Calculations on W4SnB2 (space group No. 140) (element: Sn) with PET-MAD, harmonic, at constant volume, on a structure that the potential relaxed and DFT didn't yield a harmonic heat capacity at 298 K by a learned potential of 147.7 J/(mol K).